First-principles data

At the r²SCAN+U level, Co2B2O5 (space group P-1) shows a shear modulus of 49.9 GPa, a Young's modulus of 134 GPa, a Poisson ratio of 0.34, a density of 4.16 g/cm³, a hydrostatic bulk modulus of 131 GPa and a universal anisotropy index of 1.5.
According to DFT (r2SCAN), InZnY4 (space group P4/mmm, #123) has a shear modulus of 34.6 GPa, a Young's modulus of 85.2 GPa, a Poisson ratio of 0.23, a density of 5.33 g/cm³, a hydrostatic bulk modulus of 52.6 GPa and a universal anisotropy index of 0.82.
At the DFT (r2SCAN) level, W3Zr2Si4 (space group P21/c, #14) shows a shear modulus of 104 GPa, a Young's modulus of 269 GPa, a Poisson ratio of 0.29, a density of 10 g/cm³, a hydrostatic bulk modulus of 212 GPa and a universal anisotropy index of 0.12.
At the r²SCAN+rVV10 level, NH4N5 (space group Pcca) shows a shear modulus of 7.9 GPa, a Young's modulus of 21.4 GPa, a Poisson ratio of 0.35, a density of 1.63 g/cm³, a hydrostatic bulk modulus of 18.6 GPa and a universal anisotropy index of 2.8. As measured, NH4N5 (solid) has a density of 1.52 g/cm³ (single crystal).
According to DFT (r2SCAN), Sr3Ca2Mg4 (space group P-3m1) has a shear modulus of 9.4 GPa, a Young's modulus of 24.4 GPa, a Poisson ratio of 0.30, a density of 2.23 g/cm³, a hydrostatic bulk modulus of 20.5 GPa and a universal anisotropy index of 3.3.
According to r²SCAN+U, Co2PO4Cl (space group C2/c, #15) has a shear modulus of 39.8 GPa, a Young's modulus of 106 GPa, a Poisson ratio of 0.33, a density of 3.94 g/cm³, a hydrostatic bulk modulus of 99.4 GPa and a universal anisotropy index of 0.23. Experimentally, Co2PO4Cl (C2/c) has a density of 3.92 g/cm³ (single crystal).
At the DFT (r2SCAN) level, Cs4NiPdSbP3 (space group P21/m) shows a shear modulus of 9 GPa and a Young's modulus of 23 GPa.
According to DFT (r2SCAN), AuCu3Ba2As4 (space group P-4m2, #115) has a shear modulus of 32.3 GPa, a Young's modulus of 84.7 GPa, a Poisson ratio of 0.31, a density of 7.71 g/cm³, a hydrostatic bulk modulus of 74.9 GPa and a universal anisotropy index of 0.47.
At the r²SCAN+rVV10 level, SnTlK3S4 (space group P-43n, #218) shows a shear modulus of 6 GPa and a Young's modulus of 16 GPa.
At the DFT (r2SCAN) level, Ga2PtRhLa (space group P4/nmm, #129) shows a shear modulus of 35.7 GPa, a Young's modulus of 98.1 GPa, a Poisson ratio of 0.37, a density of 10 g/cm³, a hydrostatic bulk modulus of 129 GPa and a universal anisotropy index of 0.02.
At the DFT (r2SCAN) level, ZnK4O3 (space group P-1, #2) shows a shear modulus of 11.3 GPa, a Young's modulus of 30.0 GPa, a Poisson ratio of 0.34, a density of 2.93 g/cm³, a hydrostatic bulk modulus of 29.1 GPa and a universal anisotropy index of 1.3.
According to DFT (r2SCAN), Sc3Mg12Zr (space group P4/mmm) has a shear modulus of 27.2 GPa, a Young's modulus of 68.7 GPa, a Poisson ratio of 0.26, a density of 2.38 g/cm³, a hydrostatic bulk modulus of 48.5 GPa and a universal anisotropy index of 7.2.
According to r²SCAN+U+rVV10, V5MnCl12 (space group P-3m1, #164) has a shear modulus of 16 GPa and a Young's modulus of 40 GPa.
At the DFT (r2SCAN) level, Co2NbZr2 (space group Immm, #71) shows a shear modulus of 43.4 GPa, a Young's modulus of 119 GPa, a Poisson ratio of 0.38, a density of 7.75 g/cm³, a hydrostatic bulk modulus of 160 GPa and a universal anisotropy index of 0.31.
At the DFT (r2SCAN) level, Er5S7 (space group C2/m, #12) shows a shear modulus of 44.4 GPa, a Young's modulus of 114 GPa, a Poisson ratio of 0.28, a density of 6.66 g/cm³, a hydrostatic bulk modulus of 87.0 GPa and a universal anisotropy index of 0.43. Experimentally, it has a density of 6.71 g/cm³ (x-ray).
According to r²SCAN+U, Y2CuFeO6 (space group P21/c) has a shear modulus of 87.4 GPa, a Young's modulus of 227 GPa, a Poisson ratio of 0.30, a density of 5.93 g/cm³, a hydrostatic bulk modulus of 190 GPa and a universal anisotropy index of 0.12.
According to DFT (r2SCAN), BaGeTeO6 (space group P-6c2) has a shear modulus of 47.6 GPa, a Young's modulus of 124 GPa, a Poisson ratio of 0.30, a density of 5.46 g/cm³, a hydrostatic bulk modulus of 99.3 GPa and a universal anisotropy index of 0.65.
At the DFT (r2SCAN) level, SnOs2RuW3Ta2Ti (space group P4/nmm, #129) shows a shear modulus of 127 GPa and a Young's modulus of 330 GPa.
At the DFT (PBEsol) level, ReMoW2C4 (space group Amm2, #38) shows a shear modulus of 301 GPa and a Young's modulus of 727 GPa.
According to DFT (r2SCAN), Ni6MnMo (space group P4/mmm, #123) has a shear modulus of 105 GPa, a Young's modulus of 271 GPa, a Poisson ratio of 0.29, a density of 9.15 g/cm³, a hydrostatic bulk modulus of 214 GPa and a universal anisotropy index of 0.58.
According to DFT (r2SCAN), KAgNpS3 (space group Cmcm) has a shear modulus of 19.2 GPa, a Young's modulus of 48.2 GPa, a Poisson ratio of 0.26, a density of 5.28 g/cm³, a hydrostatic bulk modulus of 29.4 GPa and a universal anisotropy index of 3.0.
At the DFT (r2SCAN) level, MgTiN2 (space group Pnma) shows a shear modulus of 86 GPa and a Young's modulus of 221 GPa.
According to r²SCAN+rVV10, ZnCu2Li6Ge3 (space group Imm2, #44) has a shear modulus of 49 GPa and a Young's modulus of 117 GPa.
According to r²SCAN+rVV10, SbB2O2F5 (space group P1) has a shear modulus of 10 GPa and a Young's modulus of 25 GPa.
At the DFT (r2SCAN) level, IrBiS (space group P213, #198) shows a shear modulus of 81.9 GPa, a Young's modulus of 205 GPa, a Poisson ratio of 0.25, a density of 12.2 g/cm³, a hydrostatic bulk modulus of 137 GPa and a universal anisotropy index of 0.16. In the lab, it shows a density of 12.41 g/cm³ (pyrite type, 298 K, ordered, X-ray density).
According to r²SCAN+rVV10, Al3AgAs2Te2 (space group P-4m2, #115) has a shear modulus of 24.9 GPa, a Young's modulus of 65.8 GPa, a Poisson ratio of 0.32, a density of 4.69 g/cm³, a hydrostatic bulk modulus of 62.0 GPa and a universal anisotropy index of 0.43.
According to DFT (r2SCAN), Gd2SiO4(CO3) (space group P-1) has a shear modulus of 57.3 GPa, a Young's modulus of 149 GPa, a Poisson ratio of 0.30, a density of 5.98 g/cm³, a hydrostatic bulk modulus of 119 GPa and a universal anisotropy index of 1.0.
According to r²SCAN+U, SrMnP2O8 (space group P-3, #147) has a shear modulus of 49.7 GPa, a Young's modulus of 119 GPa, a Poisson ratio of 0.20, a density of 3.90 g/cm³, a hydrostatic bulk modulus of 64.5 GPa and a universal anisotropy index of 0.64.
According to r²SCAN+rVV10, AuGe3Te4 (space group Amm2, #38) has a shear modulus of 22.7 GPa, a Young's modulus of 60.4 GPa, a Poisson ratio of 0.33, a density of 7.66 g/cm³, a hydrostatic bulk modulus of 58.3 GPa and a universal anisotropy index of 1.8.
According to DFT (r2SCAN), Ti2SiC (space group P63/mmc) has a shear modulus of 129 GPa and a Young's modulus of 311 GPa.
At the r²SCAN+rVV10 level, AlAsSe3 (space group C2/m, #12) shows a shear modulus of 11.5 GPa, a Young's modulus of 29.5 GPa, a Poisson ratio of 0.28, a density of 4.25 g/cm³, a hydrostatic bulk modulus of 17.3 GPa and a universal anisotropy index of 10.
At the r²SCAN+rVV10 level, GaAc4N5 (space group Cmc21, #36) shows a shear modulus of 44 GPa and a Young's modulus of 114 GPa.